{"compound": "NiW", "space_group": "Pmm2, #25", "method": "PET-OMat-S (machine-learned potential)", "unit cell volume [Å³]": 80.97, "number of formula units Z": 3}
{"compound": "chalcopyrite CuInS2", "space_group": "I-42d, #122", "method": "WC", "unit cell volume (16 atoms) [Å³]": 338.8}
{"compound": "A15 V3Pt", "method": "MS-PBEl", "unit cell volume [Å³]": 109.1, "number of atoms in the cell": 8}
{"compound": "Sc2CrPt9", "space_group": "P4/mmm, #123", "method": "PBEsol", "unit cell volume (Z = 1) [Å³]": 181.1}
{"compound": "ordered FeTe0.5Se0.5S", "space_group": "Pm, #6", "method": "MACE-MPA-0 (machine-learned potential)", "unit cell volume [Å³]": 97.06, "number of atoms in the cell": 6}
{"compound": "KSrUCl6", "space_group": "P-31c, #163", "method": "r2SCAN+U", "unit cell volume (Z = 2) [Å³]": 622.1}
{"compound": "CaMg3Te4", "space_group": "Pmn2_1, #31", "method": "HSEsol", "unit cell volume (16 atoms) [Å³]": 566.2}
{"compound": "SrTb2Se4", "space_group": "Pnma, #62", "method": "r2SCAN+rVV10", "unit cell volume [Å³]": 772.8, "number of formula units Z": 4, "volume per atom [Å³]": 27.60}
{"compound": "Sc3V2Si3", "space_group": "P6_3/mcm, #193", "method": "PBE", "unit cell volume (16 atoms) [Å³]": 262.4}
{"compound": "Mg3Sb2", "space_group": "Pn-3m, #224", "method": "r²SCAN", "unit cell volume (10 atoms) [Å³]": 290.0}
{"compound": "Al2HfTe5", "space_group": "P21/m", "method": "r2SCAN+rVV10", "unit cell volume (Z = 2) [Å³]": 529.3}
{"compound": "Co4GeSi", "space_group": "P-6m2", "method": "CHGNet 0.3.0 (machine-learned potential)", "unit cell volume (6 atoms) [Å³]": 66.79}